## Sr(IO3)2 (C2/c)
r2SCAN results
magnetic moment per formula unit: 0.00 μB

## Cs2SnTe3 (C2/m)
r2SCAN results
net moment: 0.00 μB/formula unit

## NaLiSb2O4 (Pc)
r2SCAN results
total magnetic moment per formula unit: 0.00 μB

## Ni3Ag (Pmm2)
r2SCAN results
remark: another spin order may be lower
net magnetic moment: 1.97 μB/formula unit

## HgO (I4/mmm)
r2SCAN results
net magnetic moment: 0.00 μB/formula unit

## Ba3Cr2O8 (R-3m)
PBE+U results
magnetic moment: 2.00 μB per formula unit

## HfIrSiTe6 (Pmn21)
r2SCAN+rVV10 results
total magnetic moment: 0.00 μB per formula unit

## Sc2Mg2Zr4Nb2Al9 (P-6m2)
r2SCAN results
remark: the magnetic order is undecided
total magnetic moment: 2.16 μB per formula unit

## LiFeH2 (P4/mmm)
r2SCAN results
total spin moment per formula unit: 2.41 μB

## löllingite (FeAs2)
r2SCAN results
total spin moment: 0.00 μB/formula unit

## MgTi2Au (Pm)
r2SCAN results
remark: the magnetic order is undecided
net moment per formula unit: 0.00 μB

## Ti2GeO6 (C2/m)
r2SCAN results
net magnetic moment: 0.00 μB/formula unit

## LiBa2NpO6 (Fm-3m)
r2SCAN results
magnetic moment: 0.00 μB/formula unit

## HgZnCl4 (I-4)
r2SCAN+rVV10 results
total magnetic moment: 0.00 μB/formula unit

## Zr3Te2 (I4/mmm)
optB86b-vdW results
magnetic moment per formula unit: 0.00 μB

## Ba3ZrSnO6 (R-3)
r2SCAN results
total spin moment: 0.00 μB/formula unit

## Nb3Te (Pm-3n)
LDA results
magnetic moment: 0.00 μB per formula unit

## Li2PtH4 (I4/mmm)
r2SCAN+rVV10 results
total spin moment: 0.00 μB per formula unit

## NiPt(CN)4 (Cmmm)
r2SCAN results
magnetic moment per formula unit: 0.00 μB

## Ba2Fe6O11 (P-6)
r2SCAN+U results
total magnetic moment per formula unit: 0.00 μB

## YbCo2Si2 (I4/mmm)
r2SCAN results
remark: the magnetic order is undecided
net moment: 0.33 μB/formula unit

## Co6Al5Ge (Cmmm)
WC results
remark: other calculations of this phase find no net moment
total magnetic moment: 1.50 μB/formula unit

## CeO (Fm-3m)
r2SCAN+rVV10 results
net moment m per formula unit: 0.00 Bohr magnetons

## Co2WReO8 (P2)
PBEsol results
remark: another spin order may be lower
magnetic moment per formula unit: 5.00 μB

## AgNi3Cu2 (P-3m1)
PBEsol results
remark: another spin order may be lower
magnetic moment: 0.66 μB/formula unit

## Mn2CrGeS6 (R3)
optB88-vdW results
magnetic moment: 5.99 μB per formula unit

## ScPt5Al2 (I4/mmm)
r2SCAN results
total magnetic moment: 0.00 μB/formula unit

## SrW2O6 (Pbcn)
r2SCAN+U results
remark: the magnetic order is undecided
net moment: 2.00 μB/formula unit

## CsSbS2 (C2/c)
r2SCAN results
total magnetic moment: 0.00 μB per formula unit

## Ba2MnHgS4 (P4/mmm)
HSE06 results
remark: another spin order may be lower
net magnetic moment: 4.88 μB per formula unit

## Cs3GaTe3 (P-62m)
r2SCAN+rVV10 results
total spin moment: 0.00 μB per formula unit

## YVGe3 (P63/mmc)
r2SCAN results
net magnetic moment: 0.00 μB/formula unit